DFT results

With r2SCAN+SOC, we obtain for holes in Na2PtS2 (space group Cmc21) (remark: The undoped crystal's own electrons and holes change the coefficient by 10 μV/K or more up to 10¹⁸ per cm³ at 900 K, and the second set's often at heavier doping and lower temperature too. Those values hang on the gap, and on giving electrons and holes the same relaxation time. r2SCAN usually makes a gap too narrow. HSE06 gives these bands a gap of 2.26 eV) a Seebeck coefficient at 300 K and a carrier concentration of 1e+18 cm⁻³ of 731 uV/K, a Seebeck coefficient at 300 K and a carrier concentration of 1e+19 cm⁻³ of 533 uV/K, a Seebeck coefficient at 300 K and a carrier concentration of 1e+20 cm⁻³ of 338 uV/K and a Seebeck coefficient at 300 K and a carrier concentration of 1e+21 cm⁻³ of 152 uV/K. Calculations on electrons in ScPSe2S2 (space group P-1) with HSE06+SOC yield a Seebeck coefficient at 300 K and a carrier concentration of 1e+18 cm⁻³ of -538 uV/K, a Seebeck coefficient at 300 K and a carrier concentration of 1e+19 cm⁻³ of -341 uV/K, a Seebeck coefficient at 300 K and a carrier concentration of 1e+20 cm⁻³ of -154 uV/K and a Seebeck coefficient at 300 K and a carrier concentration of 1e+21 cm⁻³ of -31 uV/K. With HSE06+SOC, we obtain for conduction electrons in double perovskite Ca2AlTaO6 a Seebeck coefficient at 300 K and a carrier concentration of 1e+18 cm⁻³ of -571 uV/K, a Seebeck coefficient at 300 K and a carrier concentration of 1e+19 cm⁻³ of -375 uV/K, a Seebeck coefficient at 300 K and a carrier concentration of 1e+20 cm⁻³ of -199 uV/K and a Seebeck coefficient at 300 K and a carrier concentration of 1e+21 cm⁻³ of -82 uV/K. Calculations on electrons in Sr2HfS4 (space group Pbam) with HSE06+SOC yield a Seebeck coefficient at 300 K and a carrier concentration of 1e+18 cm⁻³ of -477 uV/K, a Seebeck coefficient at 300 K and a carrier concentration of 1e+19 cm⁻³ of -283 uV/K, a Seebeck coefficient at 300 K and a carrier concentration of 1e+20 cm⁻³ of -119 uV/K and a Seebeck coefficient at 300 K and a carrier concentration of 1e+21 cm⁻³ of -43 uV/K. With r2SCAN+SOC, we obtain for holes in thortveitite-type Sc2Ge2O7 (space group C2/m) (remark: The holes are so heavy that they may hop rather than move in bands, which the calculation assumes) a Seebeck coefficient at 300 K and a carrier concentration of 1e+18 cm⁻³ of 789 uV/K, a Seebeck coefficient at 300 K and a carrier concentration of 1e+19 cm⁻³ of 591 uV/K, a Seebeck coefficient at 300 K and a carrier concentration of 1e+20 cm⁻³ of 393 uV/K and a Seebeck coefficient at 300 K and a carrier concentration of 1e+21 cm⁻³ of 198 uV/K. Calculations on electrons in Sr2TaN3 (space group Cmc21) with HSE06+SOC yield a Seebeck coefficient at 300 K and a carrier concentration of 1e+18 cm⁻³ of -408 uV/K, a Seebeck coefficient at 300 K and a carrier concentration of 1e+19 cm⁻³ of -217 uV/K, a Seebeck coefficient at 300 K and a carrier concentration of 1e+20 cm⁻³ of -73 uV/K and a Seebeck coefficient at 300 K and a carrier concentration of 1e+21 cm⁻³ of -40 uV/K. Calculations on valence-band holes in CaHfO3 (calcium hafnium oxide) (space group R-3) with r2SCAN+SOC yield a Seebeck coefficient at 300 K and a carrier concentration of 1e+18 cm⁻³ of 789 uV/K, a Seebeck coefficient at 300 K and a carrier concentration of 1e+19 cm⁻³ of 591 uV/K, a Seebeck coefficient at 300 K and a carrier concentration of 1e+20 cm⁻³ of 393 uV/K and a Seebeck coefficient at 300 K and a carrier concentration of 1e+21 cm⁻³ of 202 uV/K. With r2SCAN+SOC, we obtain for conduction electrons in SrCaSb (space group I4/mmm) (remark: The undoped crystal's own electrons and holes change the coefficient by 10 μV/K or more up to 10¹⁸ per cm³ at 300 K, up to 10¹⁹ at 600 K and up to 10²⁰ at 900 K, and the second set's often at heavier doping and lower temperature too. Those values hang on the gap, and on giving electrons and holes the same relaxation time. r2SCAN usually makes a gap too narrow) a Seebeck coefficient at 300 K and a carrier concentration of 1e+18 cm⁻³ of -547 uV/K, a Seebeck coefficient at 300 K and a carrier concentration of 1e+19 cm⁻³ of -374 uV/K, a Seebeck coefficient at 300 K and a carrier concentration of 1e+20 cm⁻³ of -188 uV/K and a Seebeck coefficient at 300 K and a carrier concentration of 1e+21 cm⁻³ of -50 uV/K. With r2SCAN+SOC, we obtain for conduction electrons in LaBi5O9 (space group Cm) a Seebeck coefficient at 300 K and a carrier concentration of 1e+18 cm⁻³ of -575 uV/K, a Seebeck coefficient at 300 K and a carrier concentration of 1e+19 cm⁻³ of -377 uV/K, a Seebeck coefficient at 300 K and a carrier concentration of 1e+20 cm⁻³ of -181 uV/K and a Seebeck coefficient at 300 K and a carrier concentration of 1e+21 cm⁻³ of -37 uV/K. Calculations on valence-band holes in Hg2P2O7·2H2O (space group P-1) with HSE06+SOC (remark: The holes are so heavy that they may hop rather than move in bands, which the calculation assumes) yield a Seebeck coefficient at 300 K and a carrier concentration of 1e+18 cm⁻³ of 745 uV/K, a Seebeck coefficient at 300 K and a carrier concentration of 1e+19 cm⁻³ of 547 uV/K, a Seebeck coefficient at 300 K and a carrier concentration of 1e+20 cm⁻³ of 347 uV/K and a Seebeck coefficient at 300 K and a carrier concentration of 1e+21 cm⁻³ of 139 uV/K. Calculations on valence-band holes in InF3 (indium(III) fluoride) (space group R-3c) with HSE06+SOC yield a Seebeck coefficient at 300 K and a carrier concentration of 1e+18 cm⁻³ of 750 uV/K, a Seebeck coefficient at 300 K and a carrier concentration of 1e+19 cm⁻³ of 551 uV/K and a Seebeck coefficient at 300 K and a carrier concentration of 1e+20 cm⁻³ of 353 uV/K. With r2SCAN+SOC, we obtain for conduction electrons in YbCuSb (space group P63/mmc) (remark: The undoped crystal's own electrons and holes change the coefficient by 10 μV/K or more up to 10²¹ per cm³ at 300 K, up to 10²¹ at 600 K and up to 10²¹ at 900 K, and the second set's often at heavier doping and lower temperature too. Those values hang on the overlap, and on giving electrons and holes the same relaxation time. r2SCAN can close a real gap) a Seebeck coefficient at 300 K and a carrier concentration of 1e+18 cm⁻³ of -53 uV/K, a Seebeck coefficient at 300 K and a carrier concentration of 1e+19 cm⁻³ of -52 uV/K, a Seebeck coefficient at 300 K and a carrier concentration of 1e+20 cm⁻³ of -52 uV/K and a Seebeck coefficient at 300 K and a carrier concentration of 1e+21 cm⁻³ of -42 uV/K. With r2SCAN+SOC, we obtain for holes in AgInTe2 (space group P-4m2) (remark: The undoped crystal's own electrons and holes change the coefficient by 10 μV/K or more up to 10¹⁸ per cm³ at 300 K, up to 10¹⁹ at 600 K and up to 10²⁰ at 900 K, and the second set's often at heavier doping and lower temperature too. Those values, of which some even have their sign reversed, hang on the gap, and on giving electrons and holes the same relaxation time. r2SCAN usually makes a gap too narrow. HSE06 gives these bands a gap of 0.45 eV) a Seebeck coefficient at 300 K and a carrier concentration of 1e+18 cm⁻³ of 282 uV/K, a Seebeck coefficient at 300 K and a carrier concentration of 1e+19 cm⁻³ of 215 uV/K, a Seebeck coefficient at 300 K and a carrier concentration of 1e+20 cm⁻³ of 101 uV/K and a Seebeck coefficient at 300 K and a carrier concentration of 1e+21 cm⁻³ of 35 uV/K. With r2SCAN+SOC, we obtain for conduction electrons in Ba2NbN3 (space group C2/c) a Seebeck coefficient at 300 K and a carrier concentration of 1e+18 cm⁻³ of -520 uV/K, a Seebeck coefficient at 300 K and a carrier concentration of 1e+19 cm⁻³ of -324 uV/K, a Seebeck coefficient at 300 K and a carrier concentration of 1e+20 cm⁻³ of -141 uV/K and a Seebeck coefficient at 300 K and a carrier concentration of 1e+21 cm⁻³ of -37 uV/K. With r2SCAN+SOC, we obtain for holes in CuSi2P3 (space group Imm2) (remark: The undoped crystal's own electrons and holes change the coefficient by 10 μV/K or more up to 10²⁰ per cm³ at 300 K, up to 10²⁰ at 600 K and up to 10²⁰ at 900 K, and the second set's often at heavier doping and lower temperature too. Those values, of which some even have their sign reversed, hang on the overlap, and on giving electrons and holes the same relaxation time. r2SCAN can close a real gap. HSE06 gives these bands a gap of 0.27 eV) a Seebeck coefficient at 300 K and a carrier concentration of 1e+18 cm⁻³ of -9 uV/K, a Seebeck coefficient at 300 K and a carrier concentration of 1e+19 cm⁻³ of -1 uV/K, a Seebeck coefficient at 300 K and a carrier concentration of 1e+20 cm⁻³ of 63 uV/K and a Seebeck coefficient at 300 K and a carrier concentration of 1e+21 cm⁻³ of 20 uV/K. With r2SCAN+SOC, we obtain for holes in RbPaF6 (space group Cmme) (remark: The holes are so heavy that they may hop rather than move in bands, which the calculation assumes) a Seebeck coefficient at 300 K and a carrier concentration of 1e+18 cm⁻³ of 776 uV/K, a Seebeck coefficient at 300 K and a carrier concentration of 1e+19 cm⁻³ of 577 uV/K, a Seebeck coefficient at 300 K and a carrier concentration of 1e+20 cm⁻³ of 379 uV/K and a Seebeck coefficient at 300 K and a carrier concentration of 1e+21 cm⁻³ of 183 uV/K. Calculations on conduction electrons in KAuS (space group Cmcm) with HSE06+SOC yield a Seebeck coefficient at 300 K and a carrier concentration of 1e+18 cm⁻³ of -439 uV/K, a Seebeck coefficient at 300 K and a carrier concentration of 1e+19 cm⁻³ of -244 uV/K, a Seebeck coefficient at 300 K and a carrier concentration of 1e+20 cm⁻³ of -82 uV/K and a Seebeck coefficient at 300 K and a carrier concentration of 1e+21 cm⁻³ of -30 uV/K. With HSE06+SOC, we obtain for conduction electrons in Mg2ZnF6 (space group Pnnm) a Seebeck coefficient at 300 K and a carrier concentration of 1e+18 cm⁻³ of -415 uV/K, a Seebeck coefficient at 300 K and a carrier concentration of 1e+19 cm⁻³ of -224 uV/K and a Seebeck coefficient at 300 K and a carrier concentration of 1e+20 cm⁻³ of -74 uV/K.